DFT-PBEsol run on Y2TiAlO6 (Fm-3m) finished: total spin moment = 0.43 μB/formula unit